Simulation summary

Y2ScN3 (Immm) / PBE0+SOC / cell volume (12 atoms): 161.9 Å³